According to r²SCAN, tetragonal MgNbRu₂ [P4/mmm, #123] has a ruthenium electric field gradient (EFG) asymmetry parameter of 0.01, a magnitude of the Ru quadrupole coupling constant of 62.9 MHz and a maximum ruthenium nuclear quadrupole resonance (NQR) frequency of 18.9 MHz.
At the Boltzmann equation in r²SCAN+U, with O's mass set to 4 level, cubic BaSrNiWO₆ [F4̄3m, #216] (temperature: 300, mass of: O, mass: 4.0) (remark: without scattering by spins) shows a κph along b (300 K, Peierls–Boltzmann equation, r²SCAN+U, mass substitution on one element) of 3.97 W/mK and a lattice thermal conductivity along the c axis at 300 K (BTE, r2SCAN+U, one element's mass altered) of 3.97 W/mK.
According to r²SCAN, the rhombohedral CaRuGa₂(112̄0) surface [R3̄m, #166] (8.4 Å film) has a work function of 4.31 eV.
According to PET-OMat-S (machine-learned potential), rhombohedral Sn₅S₄Te [R3̄m, #166] (on the lattice of Pb5S4Te) (remark: without LO-TO splitting) has a highest phonon wavenumber at q = 0 (without LO–TO splitting) of 198 cm⁻¹.
According to r²SCAN, the 121Sb Mössbauer spectrum of tetragonal Sr₂TiPd₃Sb₄ [P4̄m2, #115] has an average Mössbauer isomer shift (IS) referenced to InSb of 0.56 mm/s.
According to HSE, 2H-ScCuO₂ has a theoretical largest eigenvalue gap in the neighborhood of the Fermi level of 3.718 eV and a theoretical HOMO-LUMO energy gap ΔEHL of 3.718 eV. When ScCuO2 (phase not stated) is measured, the band gap is 3.5 eV.
According to r²SCAN+rVV10, cubic Rb₂LiBiCl₆ [Fm3̄m, #225] has a maximum chlorine nuclear quadrupole resonance (NQR) frequency of 9.07 MHz.
According to r²SCAN+U, elpasolite Rb₂KCrF₆ has an E_hull of 0.0 meV/atom and a crystallographic density Dx of 3.65 g cm⁻³.
At the r²SCAN level, orthorhombic BaAc₂TiN₄ [Cmcm, #63] shows a ΔEf of -1.36 eV per atom.
According to DD-RSH-CAM, an Al atom occupying a Ge lattice site (AlGe) in tetragonal Hf₃GeO₈ [I4̄2m, #121] has a (+3/+1) level relative to the valence band maximum of 1.41 eV, a (+3/+1) level's depth below the conduction band minimum of 6.09 eV, a (+1/-1) level relative to the valence band maximum of 1.70 eV and a (+1/-1) level's depth below the conduction band minimum of 5.81 eV.
According to GGA-PBEsol, tetragonal sodium metaborate [I4̄2d, #122] has a static k value of 8.2.
According to HSE06 with spin–orbit coupling, valence-band holes in tetragonal Ba₈Bi₄OF₂ [I4/mmm, #139] has a Seebeck coefficient at 600 K and a carrier concentration of 1e+18 cm⁻³ of 318 μV K⁻¹, a Seebeck coefficient at 600 K and a carrier concentration of 1e+19 cm⁻³ of 248 μV K⁻¹ and a Seebeck coefficient at 600 K and a carrier concentration of 1e+20 cm⁻³ of 90 μV K⁻¹.
According to r²SCAN with spin–orbit coupling, tetragonal MgMnPt₂ [I4/mmm, #139] has a MAE/V of 2.12 MJ/m³ and a magnetic anisotropy ΔE of 0.80 meV per magnetic atom.
According to HSE, Y8Sn3GeTe4 [R-3m] has a theoretical band gap with SOC of 0.00 eV.
According to r²SCAN+rVV10, melt-quenched amorphous Si–Al–O–N (33.7 at.% Si, 7.4 at.% Al, 19.4 at.% O and 39.4 at.% N) (remark: a learned potential made the glass; this method failed its lab check; its conductivities tend to be low) has an Allen-Feldman thermal conductivity at 600 K of 1.69 W/mK.
At the r²SCAN level, the cubic Ba₂InSbO₆(210) surface [Fm3̄m, #225] shows a surface energy γ of 1.33 J m⁻².
At the r²SCAN level, rhombohedral Nb₂Cr₃Si [R3̄m, #166] shows a maximum ρλ over the transport axes of 16.3 ×10⁻¹⁶ Ω m².
According to r²SCAN+rVV10, tetragonal LiHgPO₄ [P4̄2₁m, #113] has an E_hull of 0.0 meV/atom, a cohesive energy (E_coh) of 4.45 eV per atom, a crystallographic density Dx of 5.95 g cm⁻³ and a formation energy per atom including spin-orbit coupling of -1.972 eV per atom.
According to HSE, LiAg3Mn2O6 [C2/m] has a theoretical direct gap Eg^dir of 2.37 eV.
According to r²SCAN, trigonal CrTiSi₃C₅ [P3m1, #156] (+1% biaxial strain in the (0001) plane, other dimensions held) (remark: without LO-TO splitting) has a highest phonon wavenumber at q = 0 (without LO–TO splitting) of 814 cm⁻¹.
According to r²SCAN with HSE06's shift, amorphous Ge20Ag10Te40Se30 (remark: a learned potential made the glass) has an optical constant n at 1550 nm of 3.860.
According to r²SCAN+rVV10, rhombohedral ErHCl [R3̄m, #166] has a ratio of absorption cross-section to particle volume for a small sphere suspended in water at wavelengths of 400 to 700 nm of 16 μm²/μm³ and a ratio of absorption cross-section to particle volume for a small sphere suspended in water at wavelengths of 700 to 1350 nm of 6.2 μm²/μm³.
At the r²SCAN with HSE06 band edges level, a Zr atom occupying an Y lattice site (ZrY) in X1 phase yttrium monosilicate (site 4e at 0.03 0.13 0.23) shows a photoluminescence linewidth at 300 K for recombination of a valence-band hole with the defect in charge state 0 of 0.71 eV.
At the HSE level, the orthorhombic SrLaAgTe₃(010) surface [Cmcm, #63] (Sr-terminated, with 2 Te beneath, from the bulk band edges) shows a surface electron affinity of 2.46 eV.